We ran r²SCAN on monoclinic Cd$_3$Te$_2$S (space group Cc) and found that its total spin moment is 0.00 μB/formula unit.

When orthorhombic Y$_5$NiGaPb (space group Fmmm) is calculated with r²SCAN (remark: the magnetic order is undecided), the total spin moment is 0.21 μB/formula unit.

When tetragonal NaBCl$_4$ (space group I$\bar{4}$) is calculated with r²SCAN, the total spin moment is 0.00 μB/formula unit.

We ran r²SCAN on orthorhombic Sr$_2$InGaO$_5$ (space group Pnma) and found that its total spin moment is 0.00 μB/formula unit.

We ran r2SCAN+U on monoclinic V$_4$O$_7$F (space group Cm) and found that its total spin moment is 5.00 μB/formula unit.

We ran r2SCAN+rVV10 on Na3Te2Br (space group R-3c) and found that its total spin moment is 0.00 μB/formula unit.

When Mg2HgZnS4 (space group I-42m) is calculated with HSE, the total spin moment is 0.00 μB/formula unit.

When rhombohedral Sr$_3$(BO$_3$)$_2$ (space group R$\bar{3}$c) is calculated with r²SCAN, the total spin moment is 0.00 μB/formula unit.

When NaSbTeSe (space group Pm) is calculated with r2SCAN+rVV10, the total spin moment is 0.00 μB/formula unit.

We ran WC on trigonal RuCo$_8$Ni (space group P3m1) (remark: another spin order may be lower) and found that its total spin moment is 12.65 μB/formula unit.

When monoclinic LiNi$_2$O$_4$ (space group P2/m) is calculated with r2SCAN+U, the total spin moment is 1.00 μB/formula unit.

When monoclinic Cu$_2$Te (space group C2/m) is calculated with r²SCAN, the total spin moment is 0.00 μB/formula unit.

When orthorhombic GdCoPbSi$_2$ (space group Aem2) is calculated with HISS (remark: another spin order may be lower), the total spin moment is 6.87 μB/formula unit.

When rhombohedral VMoCl$_6$ (space group R$\bar{3}$) is calculated with LDA, the total spin moment is 2.29 μB/formula unit.

When cubic BaAuH$_3$ (space group Pm$\bar{3}$m) is calculated with r²SCAN, the total spin moment is 0.00 μB/formula unit.

When tetragonal CsRb$_2$MnO$_4$ (space group I$\bar{4}$2m) is calculated with r2SCAN+U, the total spin moment is 0.00 μB/formula unit.

When NaBa2MnH6 (space group Fm-3m) is calculated with GGA-PBE, the total spin moment is 0.00 μB/formula unit.

When monoclinic Cu$_2$AlS$_3$ (space group Cc) is calculated with r²SCAN, the total spin moment is 0.00 μB/formula unit.

We ran HSE on AgCrSeTe (space group R3m) (remark: another spin order may be lower) and found that its total spin moment is 3.0 μB/formula unit.

When tetragonal NpNi$_2$Si$_2$ (space group I4/mmm) is calculated with r²SCAN, the total spin moment is 0.00 μB/formula unit.

We ran r²SCAN on rhombohedral PdIBr (space group R$\bar{3}$) and found that its total spin moment is 0.00 μB/formula unit.

When cubic Bi$_{12}$SnO$_{20}$ (space group I23) is calculated with r²SCAN, the total spin moment is 0.00 μB/formula unit.

When MnFe3Rh4 (space group R-3m) is calculated with r²SCAN, the total spin moment is 18.34 μB/formula unit.

We ran GGA-PBEsol on rhombohedral Fe$_3$CoNi (space group R3m) (remark: doubtful; another spin order may be lower) and found that its total spin moment is 8.25 μB/formula unit.

When LiSbS2 (space group R-3m) is calculated with GGA-PBE, the total spin moment is 0.00 μB/formula unit.

When hexagonal Ca$_3$Lu$_6$Cu$_5$Si$_5$ (space group P$\bar{6}$m2) is calculated with r²SCAN, the total spin moment is 0.74 μB/formula unit.

When rhombohedral ErCuO$_3$ (space group R$\bar{3}$c) is calculated with HSE (remark: not the ground state), the total spin moment is 3.21 μB/formula unit.

When tetragonal Ru$_2$Co$_2$Cu$_2$AlGa (space group P4mm) is calculated with PBEsol+SOC (remark: another spin order may be lower), the total spin moment is 3.30 μB/formula unit.

We ran r2SCAN+rVV10 on trigonal CsNaSn$_2$Sb$_2$ (space group P3m1) and found that its total spin moment is 0.00 μB/formula unit.

When NdTb2Ni2 (space group C2/m) is calculated with r²SCAN (remark: 4f moments left out), the total spin moment is 0.00 μB/formula unit.

When orthorhombic Mn$_2$ZrWO$_8$ (space group Cmmm) is calculated with GGA-PBEsol (remark: not the ground state), the total spin moment is 8.00 μB/formula unit.

We ran r²SCAN on EuNi3 (space group R-3m) (remark: another spin order may be lower) and found that its total spin moment is 6.02 μB/formula unit.